First-principles data

[r²SCAN] ScCo2Pt (I4/mmm): net magnetic moment = 3.41 μB per formula unit
[r²SCAN] CdGa₃₉N₄₀ (I4̄) (remark: the magnetic order is undecided): net magnetic moment = 0.92 μB per formula unit
[rev-vdW-DF2] MnPdPtO₆ (P3̄1m) (remark: not the ground state): net magnetic moment = 3.00 μB per formula unit
[r²SCAN] ReCoP (Pnma): net magnetic moment = 1.0 μB per formula unit
[HSE] FeCo₈ (I4/mmm): net magnetic moment = 17.78 μB per formula unit
[r²SCAN] L21 Ru₂VGe (remark: in its own antiferromagnetic order): net magnetic moment = 0.00 μB per formula unit
[r²SCAN+U] Ca₄MnF₁₀ (R3̄m): net magnetic moment = 0.00 μB per formula unit
[r²SCAN] CsTmSiS₄ (P2₁2₁2₁) (remark: 4f moments left out): net magnetic moment = 0.00 μB per formula unit
[r²SCAN] Ra₂PbO₄ (I4/mmm): net magnetic moment = 0.00 μB per formula unit
[r²SCAN+rVV10] Mn2SnTe4 (Pnma): net magnetic moment = 0.01 μB per formula unit
[r²SCAN] LaPd₃B₂ (P6/mmm) (remark: the magnetic order is undecided): net magnetic moment = 0.34 μB per formula unit
[r²SCAN] CaNi₄Ga₆ (P6̄m2): net magnetic moment = 0.00 μB per formula unit
[HSEsol] SrCaP₂Se₆ (R3): net magnetic moment = 0.00 μB per formula unit
[r²SCAN+U+rVV10] NH₄Fe₃(SO₄)₂(OH)₆ (C2): net magnetic moment = 0.00 μB per formula unit
[GGA-PBEsol] cubic perovskite strontium ferrate(IV) (Pm3̄m): net magnetic moment = 3.44 μB per formula unit
[r²SCAN+rVV10] Li4RuH6 (Im-3m): net magnetic moment = 0.00 μB per formula unit
[r²SCAN] K₂LiScSb₂ (C222): net magnetic moment = 0.00 μB per formula unit
[r²SCAN+U] CeTaV₂O₆ (R3): net magnetic moment = 1.0 μB per formula unit
[r²SCAN+rVV10] CaGeP2 (Pna21): net magnetic moment = 0.00 μB per formula unit
[r²SCAN+U] La₄Co₃RuO₁₂ (P1̄): net magnetic moment = 9.0 μB per formula unit
[r²SCAN+U] KMnO₂ (Pmc2₁): net magnetic moment = 0.00 μB per formula unit
[r²SCAN] Cs₂KP (F4̄3m): net magnetic moment = 0.00 μB per formula unit
[LAK] Fe₆GaGe (Fm3̄m): net magnetic moment = 15.51 μB per formula unit
[r²SCAN] PdCdH (P4/mmm): net magnetic moment = 0.00 μB per formula unit